Calculated properties

Q: What does rVV10 give for Fe2Ge3Mn3 (Fmmm, no. 69) (remark: another spin order may be lower)?
A: The net moment is 3.21 μB/formula unit.

Q: What does PBE give for Ga3GdO6 (R3, no. 146) (remark: another spin order may be lower)?
A: The magnetic moment is 7.0 μB per formula unit.

Task: estimate the r2SCAN result for AsPdSe (P2_13, no. 198).
Answer: net magnetic moment 0.00 μB/formula unit

Q: What does WC give for AlFeOsTi (F-43m, no. 216) (remark: another spin order may be lower)?
A: The net magnetic moment is 0.88 μB per formula unit.

Task: estimate the PBEsol result for CoCuAl (P4/nmm) (remark: another spin order may be lower).
Answer: total spin moment per formula unit 1.24 μB

Task: estimate the r2SCAN result for La2TcN3 (Immm).
Answer: magnetic moment per formula unit 0.00 μB

Task: estimate the r2SCAN result for AcMnGe (Pnma).
Answer: magnetic moment per formula unit 0.00 μB

Task: estimate the r2SCAN+rVV10 result for Cd14Se16Ti (P-42m, no. 111).
Answer: magnetic moment 0.00 μB per formula unit

Task: estimate the r2SCAN+rVV10 result for KFeI4 (P-1).
Answer: total spin moment per formula unit 0.00 μB

Task: estimate the vdW-DF-cx result for Co2NiP2Rh (P-62m, no. 189) (remark: another spin order may be lower).
Answer: total magnetic moment per formula unit 0.57 μB

Q: What does r2SCAN give for Au6Y (R-3, no. 148)?
A: The net magnetic moment is 0.00 μB/formula unit.

Task: estimate the r2SCAN+rVV10 result for CO4Zr3 (R-3m, no. 166).
Answer: magnetic moment 0.00 μB/formula unit